Computed values

compound & symmetry & theory & optical dielectric constant (real part, 633 nm) & optical dielectric constant (imaginary part, 633 nm) \\
\hline
Ti8RhCu3 intermetallic & P4/mmm, No. 123 & r2SCAN meta-GGA & -2.4 & 30 \\
La3MgGa2 intermetallic & P-3m1, No. 164 & r2SCAN meta-GGA & -2.0 & 27 \\
SrAuZnSn2 & I-4m2 & r2SCAN meta-GGA & 7.3 & 19 \\
Ag2Zn5Ga4 & C2/m & r2SCAN meta-GGA & -30 & 27 \\
DyCoSi & Pnma & r2SCAN meta-GGA & 7.7 & 15 \\
actinium vanadium nitride Ac3V2N6 & I4/mmm, No. 139 & r2SCAN meta-GGA & 9.6 & 7.9 \\
YRhAu2 & P4/mmm & r2SCAN meta-GGA & -3.0 & 30 \\
Sr2ZnAl intermetallic & R3m, No. 160 & r2SCAN+rVV10 & -8.7 & 8.6 \\
SrLaPd & Cmcm & r2SCAN+rVV10 & -5.2 & 11 \\
Sc8PSe4S3 & R-3m, No. 166 & r2SCAN meta-GGA & -3.8 & 5.5 \\
MnPd4Au3 intermetallic & I4/mmm, No. 139 & r2SCAN meta-GGA & -5.8 & 20 \\
RhPd3B2 & Pm & r2SCAN meta-GGA & 1.2 & 16 \\